Calculations on Ca₃BaTe₄ (Cmmm, No. 65) with SevenNet-l3i5+D3(BJ) (machine-learned potential) yield a K0 of 39 GPa. With r2SCAN, we obtain for Ti3RhIr2Ga3 (P-62m) a K0 of 194 GPa. With r2SCAN, we obtain for TiMo2C2 (C2/c) a K0 of 243 GPa. With r2SCAN, we obtain for Ta₃Zr₂Ge₄ (P2₁/c, No. 14) a K0 of 174 GPa. Calculations on 1T-NiLi₂O₂ with r²SCAN+U yield a K0 of 129 GPa. Calculations on Mg₃LaP₃ (P6₃/mmc, No. 194) with r2SCAN yield a K0 of 64 GPa. With r2SCAN, we obtain for FeMnBaAs₂ (I4̄m2, No. 119) a K0 of 54 GPa. Calculations on RbIBr₂ (R3̄m, No. 166) with HSEsol yield a K0 of 11 GPa. With r²SCAN+U, we obtain for NbTi₂MnO₈ (Cmmm, No. 65) a K0 of 207 GPa. Calculations on La3ZnGa2 (P4/mmm) with r2SCAN yield a K0 of 53 GPa. Calculations on GaIn₂Te₃ (I4/mmm, No. 139) with PBEsol yield a K0 of 51 GPa. With PBEsol, we obtain for Cs2Se2O5 (P1) a K0 of 9 GPa. Calculations on CdCa₂As₂ (Cm, No. 8) with r2SCAN yield a K0 of 50 GPa. Calculations on Ti2PdSn (P4/mmm) with r2SCAN yield a K0 of 135 GPa. Calculations on Ca3VN3 (Cmcm) with r2SCAN yield a K0 of 94 GPa. Calculations on Bi₈Zn₃La₄ (I4̄2m, No. 121) with r²SCAN+rVV10 yield a K0 of 55 GPa. With r²SCAN+rVV10, we obtain for Zr₆FeBr₁₄ (Cmce, No. 64) a K0 of 24 GPa. Calculations on In2AlGa3N6 (P1) with GFN1-xTB (tight binding) yield a K0 of 92 GPa. Calculations on wurtzite HgSe (P6₃mc, No. 186) with r2SCAN yield a K0 of 50 GPa. When HgSe (zincblende, F-43m) is measured, the bulk modulus is 50 GPa. Calculations on SnInNaO₄ (I4̄, No. 82) with PBEsol yield a K0 of 37 GPa. With r2SCAN, we obtain for AlFe₃Si₂ (P4/mmm, No. 123) a K0 of 247 GPa. With r²SCAN+rVV10, we obtain for ZnGeSe₂ (P3m1, No. 156) a K0 of 52 GPa. With r2SCAN, we obtain for Cu₃Ca₂ (Immm, No. 71) a K0 of 55 GPa. Calculations on CoNi2 (Pnma) with r2SCAN yield a K0 of 223 GPa.